Compound & Symmetry & Theory & Theoretical excess of the optical onset over the energy gap [eV] & Absorption threshold for vertical transitions at α = 10 μm⁻¹ [eV] & α at 589 nm (direct transitions only) [per μm] & η$_{max}$ of an ideal 0.5 μm thick solar cell (direct transitions only) [%] \\
\hline
RbBiZnS$_{3}$ & P2$_{1}$/m & r2SCAN shifted to the HSE06 gap + spin-orbit coupling & 0.16 & 2.45 & 0.00 & 15.7 \\
CuScTe$_{2}$ & P-42$_{1}$m & r2SCAN+rVV10 shifted to the HSE06 gap & 0.45 & 1.83 & 51 & 23.3 \\
AgMo$_{3}$O$_{4}$(PO$_{4}$)$_{3}$ & P-1 & r2SCAN+U shifted to the HSE06 gap & 0.09 & 3.84 & 0.00 & 13.2 \\
Rb$_{3}$NaCu$_{2}$Cl$_{8}$ & C2/m & r2SCAN+rVV10 shifted to the HSE06 gap & 0.01 & 2.39 & 0.00 & 14.0 \\